formula  symmetry  functional  result
Y6NiSe5  C2/m  r²SCAN  interband ε2 (3 eV) 5.0; interband ε2 (5 eV) 7.0
In3Pd7  No. 12  r²SCAN  interband ε2 (3 eV) 9.3; interband ε2 (5 eV) 6.1
Ni2Sc3Si4  No. 12  r²SCAN  interband ε2 (3 eV) 13; interband ε2 (5 eV) 9.9
Al8Au4LaGe  No. 139  r²SCAN  interband ε2 (3 eV) 17; interband ε2 (5 eV) 7.3
GaRu3Y3  No. 63  r²SCAN  interband ε2 (0.5 eV) 46; interband ε2 (0.75 eV) 41; interband ε2 (1 eV) 38; interband ε2 (1.25 eV) 39; interband ε2 (1.5 eV) 29; interband ε2 (2 eV) 23
ZnNb3Ta4  No. 123  r²SCAN  interband ε2 (0.5 eV) 87; interband ε2 (0.75 eV) 53; interband ε2 (1 eV) 45; interband ε2 (1.25 eV) 32; interband ε2 (1.5 eV) 26; interband ε2 (2 eV) 20
Sc8P4S3  C2/m  r²SCAN  interband ε2 (0.5 eV) 43; interband ε2 (0.75 eV) 20; interband ε2 (1 eV) 20; interband ε2 (1.25 eV) 12; interband ε2 (1.5 eV) 8.2; interband ε2 (2 eV) 5.1
Al2Ru  No. 139  r²SCAN  interband ε2 (3 eV) 24; interband ε2 (5 eV) 14
Al4Ag6Ba  No. 187  r²SCAN  interband ε2 (3 eV) 7.3; interband ε2 (5 eV) 4.8
Pt2CoV  No. 123  r²SCAN  interband ε2 (3 eV) 19; interband ε2 (5 eV) 7.3
Au7Ag2Pd2  No. 71  r²SCAN  interband ε2 (3 eV) 9.3; interband ε2 (5 eV) 4.9
GaAuCa2  No. 11  r²SCAN  interband ε2 (0.5 eV) 67; interband ε2 (0.75 eV) 55; interband ε2 (1 eV) 33; interband ε2 (1.25 eV) 18; interband ε2 (1.5 eV) 15; interband ε2 (2 eV) 9.2